DFT results

* Na<sub>5</sub>CeS<sub>4</sub> [Immm, orthorhombic]: r2SCAN+rVV10 average volume per atom 25 A^3/atom
* CaLaPd<sub>2</sub> [Pmc2<sub>1</sub>, orthorhombic]: r²SCAN single-crystal elastic constant C44 21.0 GPa, single-crystal elastic constant C55 24.8 GPa, single-crystal elastic constant C66 31.9 GPa
* CdTe0.25Se0.75/aluminum antimonide interface grown on CdTe0.25Se0.75(110): HSE06 + SOC (remark: this method failed a lab check: barrier for electrons) conduction band step from CdTe0.25Se0.75 to AlSb 1.208 eV
* La<sub>2</sub>NiCu [P4/mmm, tetragonal]: PBEsol average volume per atom 22 A^3/atom
* BaWTeO<sub>5</sub>F<sub>2</sub> [P2<sub>1</sub>/c, monoclinic], fluorine-site vacancy, 4e (0.42, 0.03, 0.6): r2SCAN with HSE06 band edges (remark: further charges may be stable) zero-phonon line for hole capture in charge state 0 3.35 eV, lattice reorganization energy λ (h⁺ capture, initial q = 0) 1.03 eV, mean phonon energy of the q → q + 1 hole-capture transition with q = 0 75 meV, classical activation barrier to radiationless hole capture at a centre of charge 0 1.31 eV, luminescence peak if a centre of charge 0 captures a hole radiatively 2.32 eV, luminescence band width at 300 K for capture of a hole by the defect with charge 0 0.69 eV
* SrNiP [P-6m2, hexagonal], using the SrPtP cell parameters: rMS-RPBEl (remark: doubtful) maximum local spin moment 0.000 Bohr magnetons
* La<sub>2</sub>Lu<sub>2</sub>Si<sub>2</sub>O [I4/mmm, tetragonal]: LDA (remark: doubtful: it includes the strain energy of another functional's geometry) ΔE<sub>f</sub> -1.4 eV atom⁻¹
* CoSc<sub>2</sub>IrO<sub>8</sub> [Cmmm, orthorhombic], 300 K: r2SCAN+U cubic anharmonic force as a percentage of the harmonic force at classical thermal displacements 15, percentage of the inverse lifetime of heat-carrying phonons due to four-phonon collisions 6, coherences' conductivity κ<sub>C</sub> as a percentage of total lattice thermal conductivity 4